DFT results

compound; space group; theory; result
BaW2TeO9; P21; r2SCAN; "volume of the conventional unit cell (Z = 2) 367.4 Å³; volume per atom 14.13 Å³"
IrSi2; Fm-3m; HSE06; "cell volume 181.7 Å³; number of atoms in the cell 12; volume per atom 15.14 Å³"
MnPd10; C2/m; PBEsol; "cell volume V 318.0 Å³; number of atoms in the cell 22"
Cd2Hg3Se5; R3m; PBE0+SOC; "conventional cell volume (hexagonal axes, 30 atoms) 870.1 Å³; volume per atom 29.00 Å³"